Simulation summary

At the r2SCAN level, ScZr2Sn (space group P4/mmm) shows a Sc 3d orbital occupancy per atom of 1.8, an occupied Sc 3d band center relative to the Fermi level of -1.35 eV, a Zr 4d orbital occupancy per atom of 3.2, an occupied Zr 4d band center relative to the Fermi level of -1.41 eV, a Sn 5s orbital occupancy per atom of 1.3 and an occupied Sn 5s band center relative to the Fermi level of -8.08 eV. According to r2SCAN, BaBiO6Ta (space group #163) has a mean Ba Bader volume of 26.4 Å^3, a mean Bi Bader volume of 12.9 Å^3, a mean Ta Bader volume of 9.2 Å^3 and a mean O Bader volume of 16.8 Å^3.